DFT (r2SCAN) run on Nb₄W₅ [#139] finished: formation energy per atom = 0.0 eV atom⁻¹
hybrid DFT (HSE06) run on Ag₂Au₆GaSb [#5] finished: formation energy per atom = 0.0 eV atom⁻¹
DFT (r2SCAN) run on RhPSe [#61] finished: formation energy per atom = -0.8 eV atom⁻¹
rMS-RPBEl run on Co3InN [Pm-3m] (remark: doubtful) finished: formation energy per atom = 0.0 eV atom⁻¹
r²SCAN-L run on TiTcCoSn [#216] (remark: doubtful: it includes the strain energy of another functional's geometry) finished: formation energy per atom = -0.3 eV atom⁻¹
DFT-PBEsol run on Ti₂Ir₂BiSb [#115] finished: formation energy per atom = -0.6 eV atom⁻¹
LAK run on Ta2WNb3 [Amm2] (remark: doubtful: it includes the strain energy of another functional's geometry) finished: formation energy per atom = 0.0 eV atom⁻¹
hybrid DFT (HSE06) run on La₃Cu₂Sn₄ [#12] finished: formation energy per atom = -0.8 eV atom⁻¹
DFT (r2SCAN) run on YRu2GaC [Cmcm] finished: formation energy per atom = -0.5 eV atom⁻¹
r²SCAN+rVV10 run on Ba₇SbS₅ [#63] finished: formation energy per atom = -2.1 eV atom⁻¹
DFT (LDA) run on YZn₂O₆ [#162] (remark: doubtful: it includes the strain energy of another functional's geometry) finished: formation energy per atom = -1.3 eV atom⁻¹
r²SCAN+U run on (FeₓTi₁₋ₓ)₂O₃ (x = 0.25) [#167], substitutionally disordered alloy finished: formation energy per atom = -2.9 eV atom⁻¹
hybrid DFT (HSE06) run on RhCu7 [Fm-3m] finished: formation energy per atom = 0.0 eV atom⁻¹
DFT (r2SCAN) run on CuZnAs [#216] finished: formation energy per atom = -0.1 eV atom⁻¹
r²SCAN+SOC run on Sc₂PTe₂ [#166], two-dimensional (2D) nanosheet, 1-layer-thick film (remark: doubtful: it includes the strain energy of another functional's geometry) finished: formation energy per atom = -1.3 eV atom⁻¹
DFT-PBEsol run on Cu₇Al [#139] finished: formation energy per atom = -0.1 eV atom⁻¹
DFT (r2SCAN) run on In₂Ga₃P₃S₃ [#25] finished: formation energy per atom = -0.6 eV atom⁻¹
DFT (r2SCAN) run on CsNaCd3O4 [Cm] finished: formation energy per atom = -1.3 eV atom⁻¹
hybrid DFT (HSE06) run on MoSiB₄ [#71] finished: formation energy per atom = 0.1 eV atom⁻¹
DFT (r2SCAN) run on BiInNbO₆ [#102] finished: formation energy per atom = -2.0 eV atom⁻¹
r²SCAN+rVV10 run on C16H14N4S2 [Pc] finished: formation energy per atom = 0.0 eV atom⁻¹
r²SCAN+U run on Ni₂Si₀.₂₅Ge₀.₇₅O₄ [#227], substitutionally disordered alloy finished: formation energy per atom = -1.7 eV atom⁻¹
DFT (r2SCAN) run on K₄Zn₄As₂BiSb [#107] finished: formation energy per atom = -0.5 eV atom⁻¹
hybrid DFT (HSE06) run on TaNb₂Au₆In₃ [#65] finished: formation energy per atom = -0.1 eV atom⁻¹
revPBE run on aragonite-type PbCO₃ finished: formation energy per atom = -1.3 eV atom⁻¹; vs measured: formation enthalpy -699.1 kJ/mol, or -1.449 eV/atom (orthorhombic, 298 K)
hybrid DFT (HSE06) run on HfNi₂As₂ [#164] finished: formation energy per atom = -0.7 eV atom⁻¹
DFT (LDA) run on Ni₂Cu₇Sn₃ [#156] (remark: doubtful: it includes the strain energy of another functional's geometry) finished: formation energy per atom = 0.0 eV atom⁻¹
DFT (r2SCAN) run on Y₃IrO₆ [#148] finished: formation energy per atom = -3.0 eV atom⁻¹
DFT-PBEsol run on RuBi₂ [#225] finished: formation energy per atom = 0.2 eV atom⁻¹
PET-OMAD-S (machine-learned potential) run on MgCu₃B [#194] finished: formation energy per atom = 0.1 eV atom⁻¹
r²SCAN+rVV10 run on RbHgI₃·H₂O [#9] finished: formation energy per atom = -1.0 eV atom⁻¹
HSE06+D3(BJ) run on Zr₂Sn₃S₁₀ [#164] finished: formation energy per atom = -1.1 eV atom⁻¹